Cu3Au-type PtNi3 | DFT-r2SCAN | d(log moment)/d(log volume) 0.87 | bulk modulus B 224 GPa
Ga3Ir2Sr2 in #12 | DFT-r2SCAN | E_form -0.61 eV per atom
LaPdCuAl in R3m | DFT-r2SCAN | number of electrons in occupied 5d states per La atom 2.1 | La 5d-band center vs. EF (occupied states) -2.26 eV | number of electrons in occupied 4f states per La atom 0.2 | La 4f-band center vs. EF (occupied states) -1.94 eV | number of electrons in occupied 4d states per Pd atom 9.3 | Pd 4d-band center vs. EF (occupied states) -3.61 eV
Cu3Al(001)/GeAsSe(001) | r2SCAN+rVV10 with HSE06 band edges (remark: this method failed a lab check: a barrier's change between two metals on one substrate) | electron injection barrier 0.78 eV | hole injection barrier 1.49 eV
BiCu2O4 in #15, tellurium replacing bismuth, 1-in-4 replacement | DFT-r2SCAN | electronic DOS in a window of about ±0.4 eV centered on the Fermi energy 0.241 states/eV per atom | spin polarisation near the Fermi level 42.39 % | net μ_spin per cell 4.778 μ_B | maximum local spin moment 0.577 μ_B
Ra2PoSe2 in #139 | DFT-HSE06 | calculated band-gap energy 1.72 eV
FeTlCl5 in #2 | r2SCAN+U+rVV10 | total magnetic moment per atom 0.00 Bohr magnetons per atom
ScCuSeS in #12 | DFT-HSE06 | calculated lowest direct bandgap 1.77 eV | calculated Eg (with SOC) 1.65 eV